Within DFT (PBEsol), rock salt PbSe (remark: doubtful) is found to have a mean Grüneisen parameter at 300 K of 2.203. In experiments on it, the Grüneisen parameter is 1.65 (NaCl type).